r2SCAN meta-GGA run on alpha-trizinc divanadate, at 300 K finished: lattice heat conductivity = 3.3 W/(m K), isotopically pure κ_ph = 3.3 W/(m K), lattice thermal conductivity at a grain size of 100 nm = 2.4 W/(m K), lattice contribution to the thermal diffusivity = 1.2 mm²/s, constant-volume heat capacity = 2.83 MJ/(m³ K), heat-capacity-weighted mean anharmonic linewidth relative to frequency (%) = 3.9
r2SCAN shifted to the HSE06 gap run on BiLaBa2O6 (P2_1/c) finished: refractive index in the long-wavelength limit = 2.03, electronic dielectric constant = 4.13, refractive index at a wavelength of 589 nm = 2.09, double refraction at long wavelengths = 0.017, birefringence value (Δn) at λ = 589 nm = 0.018, Abbe coefficient = 24
r2SCAN + spin-orbit coupling run on IrScSr3O6 (R-3c), n-type conduction finished: Seebeck coefficient α for a doping density of 1e+18/cm³ at 900 K = -751 μV/K, Seebeck coefficient α for a doping density of 1e+19/cm³ at 900 K = -553 μV/K, Seebeck coefficient α for a doping density of 1e+20/cm³ at 900 K = -355 μV/K, Seebeck coefficient α for a doping density of 1e+21/cm³ at 900 K = -164 μV/K
r2SCAN with HSE06 band edges run on TiSe2O6 (P2_1/c), lithium interstitial defect (remark: further charges may be stable) finished: ZPL energy for hole capture by the 0 charge state = 3.40 eV, reorganization energy for hole capture by the q = 0 defect = 0.79 eV, average vibrational quantum for hole capture by a center of charge 0 = 88 meV, lower bound on the electron–phonon coupling strength (Huang–Rhys S) for hole capture at defect charge 0 = 8.9, classical hole capture barrier (q = 0) = 2.17 eV, peak emission energy E_em for hole capture at charge 0 (if radiative) = 2.62 eV